At the a hydrogen-like model (on r2SCAN+rVV10's band mass) level, Mg on Bi's site in BiSb7Te12 (space group C2/m) (remark: a hydrogen-like estimate) shows an acceptor ionization energy ΔEA from the valence band edge of 0.00 eV and a distance of the deepest charge transition level from the closer band edge of 0.00 eV.

According to r2SCAN, against HSE06's band edges, Cu on Be's site in Be2Si2As3P (space group C2) has an acceptor ionization energy ΔEA from the valence band edge of 0.18 eV and a distance of the deepest charge transition level from the closer band edge of 0.18 eV.

At the a hydrogen-like model (on r2SCAN's band mass) level, bismuth-site zinc (Zn_Bi) in ZrBi2O5 (space group Pnma, no. 62) (remark: a hydrogen-like estimate) shows an acceptor ionization energy ΔEA from the valence band edge of 0.00 eV and a distance of the deepest charge transition level from the closer band edge of 0.00 eV.

According to a hydrogen-like model (on r2SCAN+rVV10's band mass), antimony-site silicon (Si_Sb) in ordered InSb0.5As0.5 (space group P-4m2, no. 115) (remark: a hydrogen-like estimate) has an acceptor ionization energy ΔEA from the valence band edge of 0.04 eV and a distance of the deepest charge transition level from the closer band edge of 0.04 eV.

According to r2SCAN+rVV10, against HSE06's band edges, oxygen-site nitrogen (N_O) in SiOSe3 (space group P3_1, no. 144) has an acceptor ionization energy ΔEA from the valence band edge of 0.82 eV, a distance of the deepest charge transition level from the closer band edge of 0.82 eV, an acceptor PL peak energy of 1.55 eV and a classical capture barrier height in the configuration coordinate diagram of 1.76 eV.

According to a hydrogen-like model (on r2SCAN+rVV10's band mass), an interstitial nitrogen atom (N_i) in hexagonal GeSb4Te7 (remark: a hydrogen-like estimate) has an acceptor ionization energy ΔEA from the valence band edge of 0.00 eV.

According to r2SCAN, against HSE06's band edges, tellurium-site tin (Sn_Te) in V2Te2O9 (space group Fdd2, no. 43) has an acceptor ionization energy ΔEA from the valence band edge of 2.59 eV and a distance of the deepest charge transition level from the closer band edge of 1.01 eV.

At the r2SCAN, against HSE06's band edges level, aluminum-site zinc (Zn_Al) in Al2GeTe (space group I-42d, no. 122) shows an acceptor ionization energy ΔEA from the valence band edge of 0.14 eV and a distance of the deepest charge transition level from the closer band edge of 0.14 eV.

According to r2SCAN+rVV10, against HSE06's band edges, P on Se's site in Ag2SiSe3 (space group Cmc21) has an acceptor ionization energy ΔEA from the valence band edge of 0.19 eV, a distance of the deepest charge transition level from the closer band edge of 0.19 eV, a defect-related photoluminescence (PL) peak energy of 1.18 eV and a classical capture barrier height in the configuration coordinate diagram of 3.07 eV.

According to r2SCAN, against HSE06's band edges, samarium-site strontium (Sr_Sm) in Bi2SmO4Br (space group P4/mmm, no. 123) (remark: 4f levels left out) has an acceptor ionization energy ΔEA from the valence band edge of 0.32 eV and a distance of the deepest charge transition level from the closer band edge of 0.32 eV.